With r2SCAN+rVV10, we obtain for monoclinic C8H14O6 (P21) a minimum hydrogen–oxygen bond distance d_min of 0.97 Å, a minimum carbon–hydrogen bond distance d_min of 1.09 Å and a minimum carbon–oxygen bond distance d_min of 1.39 Å.

With r²SCAN, we obtain for Ba4PtSi3 (Pmm2) a Fermi-level DOS including spin-orbit effects of 0.49 per eV per atom.

With r2SCAN with HSE06 band edges, we obtain for the point defect H_i in monoclinic Cu2 Hg1 S1 Se3 Sn1 (Cm) a (+1/0) level relative to the valence band maximum of 0.40 eV and a (+1/0) level's depth below the conduction band minimum of 0.01 eV.

With r²SCAN, we obtain for IrNi6 (R-3m) a ρ_calc of 11.37 g cm⁻³, an avg. NN distance rNN of 2.471 Å, a unit-cell parameter a of 2.550 Å, a c lattice constant of 42.37 Å and a mean distance between the nickel site and the 12 closest atoms of 2.516 Å.

Calculations on C5H4LiNO3S (P-1) with r2SCAN+rVV10 yield an effective electron mass at 6° to the b* axis of 9.4 m_0 and an electron mass 6° off the c-axis of 16 m_0.

With r²SCAN, we obtain for LaYMg6 (R-3m) a resistivity–mean free path product along the worst axis of 20.2 ×10⁻¹⁶ Ω m².

With MACE-MPA-0 (machine-learned potential), we obtain for orthorhombic N8 Ta5 V3 (Amm2) a min. optical phonon freq. at Γ (imag. as negative) of 79.38 cm^-1.

Calculations on P63mc BeO (11-20) on P3121 BeF2 (10-11) with r2SCAN+rVV10 yield an ideal work of separation of 0.632 J/m^2, a minimum atom–atom distance between film and substrate of 1.66 Å and an interfacial dipole of 0.344 eV.

With r2SCAN+rVV10 with HSE06 band edges, we obtain for I4/m Ba2CaWO6(112) on Pnnm RuSb2(010) a valence-band offset (Ba2CaWO6 minus RuSb2) of -2.95 eV and a conduction-band offset (Ba2CaWO6 minus RuSb2) of 0.78 eV.

Calculations on the point defect V_Se in hexagonal Mo1 Se4 Te2 W2 (P-6m2) (2h site at (1/3, 2/3, 0.25)) with r2SCAN+rVV10 with HSE06 band edges yield a number of singly occupied orbitals in the 0 charge state of 0.00, a number of singly occupied orbitals in the -1 charge state of 1 and a number of singly occupied orbitals in the -2 charge state of 0.00.

Calculations on Tc7N (R-3) (spin-orbit: if heavy) with r2SCAN with the coupling to phonons yield a Sommerfeld coefficient γ (r2SCAN, SOC-corrected where applicable) of 28.22 mJ/(mol K²).

Calculations on trigonal ordered Cd0.2Zn0.8Te (P3m1) with r2SCAN + spin-orbit coupling yield a Sa (undoped, 600 K) of -474 μV K⁻¹, a Sa (undoped, 900 K) of -382 μV K⁻¹, a thermopower S (undoped, c direction, 600 K) of -1076 μV K⁻¹ and a thermopower S (undoped, c direction, 900 K) of -723 μV K⁻¹.